[r2SCAN] monoclinic Ca3Ga2Si2 (C2/m): ΔE_hull = 60 meV per atom, cohesive energy per atom = 3.59 eV/atom, density of states at the Fermi level = 0.34 per eV per atom, γ_band = 5.67 mJ/(mol K²), density = 3.17 g/cm^3
[r2SCAN] CaMg6Zn2 (P4/mmm): ΔE_hull = 14 meV per atom, cohesive energy per atom = 1.79 eV/atom, density of states at the Fermi level = 0.44 per eV per atom, γ_band = 9.36 mJ/(mol K²), density = 2.60 g/cm^3
[r2SCAN] orthorhombic Ag3La3Zn8 (Immm): ΔE_hull = 10 meV per atom, cohesive energy per atom = 2.63 eV/atom, density of states at the Fermi level = 0.53 per eV per atom, γ_band = 17.6 mJ/(mol K²), density = 7.53 g/cm^3
[r2SCAN] Sr2MnHfS5 (Cmc21): C_v(50 K) = 63.0 J/(mol K), C_v(100 K) = 132.3 J/(mol K), C_v(200 K) = 190.8 J/(mol K), C_v(298 K) = 207.9 J/(mol K), C_v(600 K) = 220.5 J/(mol K), C_v(1000 K) = 223.2 J/(mol K)
[r2SCAN] rhombohedral Fe3Hf2V (R-3m): ΔE_hull = 10 meV per atom, cohesive energy per atom = 5.43 eV/atom, density of states at the Fermi level = 0.68 per eV per atom, γ_band = 9.60 mJ/(mol K²), density = 10.72 g/cm^3, formation energy per atom including spin-orbit coupling = -0.201 eV/atom
[PBEsol+DMFT] cubic NbScZn4 (F-43m): Sommerfeld coefficient γ = 34.218 mJ/(mol K²)
[PBEsol+DMFT] orthorhombic NbPSiW (Imm2): Sommerfeld coefficient γ = 1.308 mJ/(mol K²)
[r2SCAN] tetragonal AlAu4Sn3Sr2 (P-4m2): ΔE_hull = 23 meV per atom, cohesive energy per atom = 3.67 eV/atom, density of states at the Fermi level = 0.37 per eV per atom, γ_band = 8.8 mJ/(mol K²), density = 9.33 g/cm^3, formation energy per atom including spin-orbit coupling = -0.621 eV/atom
[r2SCAN] MgFe2 (P63/mmc): ΔE_hull = 149 meV per atom, cohesive energy per atom = 3.53 eV/atom, density of states at the Fermi level = 0.42 per eV per atom, γ_band = 2.97 mJ/(mol K²), density = 5.20 g/cm^3
[r2SCAN+rVV10, harmonic, at constant volume] monoclinic SnTb5Te5 (C2/m): harmonic vibrational heat capacity at 298 K calculated with r2SCAN = 268 J/(mol K)
[r2SCAN] hexagonal Ag2Al3Sr (P6/mmm): ΔE_hull = 0.0 meV per atom, cohesive energy per atom = 3.35 eV/atom, density of states at the Fermi level = 0.26 per eV per atom, γ_band = 3.66 mJ/(mol K²), density = 5.27 g/cm^3
[r2SCAN] tetragonal N5Sc4Y (I4/m): entropy at 298.15 K = 166.4 J/(mol K)